Within r2SCAN, Y2Ru3Ir (R-3m, no. 166) is found to have a Ru–Ru nearest-neighbor distance of 2.62 Å, a nearest-neighbour bond length d(Ru–Ir) of 2.70 Å and a nearest-neighbour bond length d(Y–Ir) of 3.08 Å.

Within r2SCAN, CaCoIrSi2 (I-4m2, no. 119) is found to have a nearest-neighbour bond length d(Co–Si) of 2.33 Å, a nearest-neighbour bond length d(Ir–Si) of 2.33 Å and a nearest-neighbour bond length d(Ca–Si) of 3.09 Å.

Pr2SnI2 (P-3m1, no. 164) was studied in r2SCAN+rVV10, where its nearest-neighbour bond length d(Pr–Sn) equals 3.16 Å and its nearest-neighbour bond length d(Pr–I) equals 3.28 Å.

CaNiPdP2 (I-4m2, no. 119) was studied in r2SCAN, where its P–P nearest-neighbor distance equals 2.23 Å, its nearest-neighbour bond length d(Ni–P) equals 2.38 Å, its nearest-neighbour bond length d(Pd–P) equals 2.38 Å and its nearest-neighbour bond length d(Ca–P) equals 3.06 Å.

Within r2SCAN+rVV10, Rb3HSe (Pm-3m) is found to have a nearest-neighbour bond length d(Rb–H) of 2.68 Å and a nearest-neighbour bond length d(Rb–Se) of 3.79 Å.

Within r2SCAN, CaHfGe2O7 (C2, no. 5) is found to have a nearest-neighbour bond length d(Ge–O) of 1.73 Å, a nearest-neighbour bond length d(Hf–O) of 2.05 Å and a nearest-neighbour bond length d(Ca–O) of 2.28 Å.

Within r2SCAN, KZn4(PO4)3 (Pccn) is found to have a nearest-neighbour bond length d(P–O) of 1.52 Å, a nearest-neighbour bond length d(Zn–O) of 1.89 Å and a nearest-neighbour bond length d(K–O) of 2.78 Å.

MgPbAt4 (C2/m) was studied in r2SCAN+rVV10, where its nearest-neighbour bond length d(Mg–At) equals 3.04 Å and its nearest-neighbour bond length d(Pb–At) equals 3.28 Å.